First-principles data

monoclinic MgNiIn3 (space group P21/m) was studied in r2SCAN, where its absorption cross section per unit volume of a small sphere in water from 400 to 700 nm equals 12 μm²/μm³ and its absorption cross section per unit volume of a small sphere in water from 700 to 1350 nm equals 3.1 μm²/μm³. hexagonal Cu3Ag (space group P63/mmc) was studied in r2SCAN, where its absorption cross section per unit volume of a small sphere in water from 400 to 700 nm equals 25 μm²/μm³ and its absorption cross section per unit volume of a small sphere in water from 700 to 1350 nm equals 2.4 μm²/μm³. monoclinic SrLaGa2 (space group P21/m) was studied in r2SCAN, where its absorption cross section per unit volume of a small sphere in water from 400 to 700 nm equals 20 μm²/μm³ and its absorption cross section per unit volume of a small sphere in water from 700 to 1350 nm equals 6.5 μm²/μm³. orthorhombic EuIrIn4 (space group Cmcm) was studied in r2SCAN, where its absorption cross section per unit volume of a small sphere in water from 400 to 700 nm equals 17 μm²/μm³ and its absorption cross section per unit volume of a small sphere in water from 700 to 1350 nm equals 4.7 μm²/μm³. Within r2SCAN, tetragonal Sr2Au4ZnGa3 (space group P-4m2) is found to have an absorption cross section per unit volume of a small sphere in water from 400 to 700 nm of 21 μm²/μm³ and an absorption cross section per unit volume of a small sphere in water from 700 to 1350 nm of 4.8 μm²/μm³. Within r2SCAN, Ba2Ag3In2 (space group Cmcm) is found to have an absorption cross section per unit volume of a small sphere in water from 400 to 700 nm of 19 μm²/μm³ and an absorption cross section per unit volume of a small sphere in water from 700 to 1350 nm of 6.9 μm²/μm³. Within r2SCAN, HfTiN (space group Pmn21) is found to have an absorption cross section per unit volume of a small sphere in water from 400 to 700 nm of 15 μm²/μm³ and an absorption cross section per unit volume of a small sphere in water from 700 to 1350 nm of 6.9 μm²/μm³. tetragonal ZrTi2InN (space group P4/mmm) was studied in r2SCAN, where its absorption cross section per unit volume of a small sphere in water from 400 to 700 nm equals 13 μm²/μm³ and its absorption cross section per unit volume of a small sphere in water from 700 to 1350 nm equals 5.4 μm²/μm³. Within r2SCAN, hexagonal BaCuP (space group P63/mmc) is found to have an absorption cross section per unit volume of a small sphere in water from 400 to 700 nm of 12 μm²/μm³ and an absorption cross section per unit volume of a small sphere in water from 700 to 1350 nm of 1.4 μm²/μm³. Within r2SCAN, hexagonal Mg2PdIn (space group P63/mmc) is found to have an absorption cross section per unit volume of a small sphere in water from 400 to 700 nm of 17 μm²/μm³ and an absorption cross section per unit volume of a small sphere in water from 700 to 1350 nm of 5.8 μm²/μm³. Within r2SCAN, tetragonal FeNi5Cu2 (space group I4/mmm) is found to have an absorption cross section per unit volume of a small sphere in water from 400 to 700 nm of 15 μm²/μm³ and an absorption cross section per unit volume of a small sphere in water from 700 to 1350 nm of 3.6 μm²/μm³. orthorhombic Nb2Pd2Pt (space group Immm) was studied in r2SCAN, where its absorption cross section per unit volume of a small sphere in water from 400 to 700 nm equals 11 μm²/μm³ and its absorption cross section per unit volume of a small sphere in water from 700 to 1350 nm equals 4.3 μm²/μm³. CaLaZnSn (space group F-43m) was studied in r2SCAN, where its absorption cross section per unit volume of a small sphere in water from 400 to 700 nm equals 14 μm²/μm³ and its absorption cross section per unit volume of a small sphere in water from 700 to 1350 nm equals 7.5 μm²/μm³. Within r2SCAN, tetragonal Hf2TiAg (space group P4/mmm) is found to have an absorption cross section per unit volume of a small sphere in water from 400 to 700 nm of 16 μm²/μm³ and an absorption cross section per unit volume of a small sphere in water from 700 to 1350 nm of 3.4 μm²/μm³. Ta3Ni2Pt3 (space group Immm) was studied in r2SCAN, where its absorption cross section per unit volume of a small sphere in water from 400 to 700 nm equals 12 μm²/μm³ and its absorption cross section per unit volume of a small sphere in water from 700 to 1350 nm equals 4.4 μm²/μm³. tetragonal Sc4MgPt5 (space group P4/mmm) was studied in r2SCAN, where its absorption cross section per unit volume of a small sphere in water from 400 to 700 nm equals 33 μm²/μm³ and its absorption cross section per unit volume of a small sphere in water from 700 to 1350 nm equals 5.0 μm²/μm³.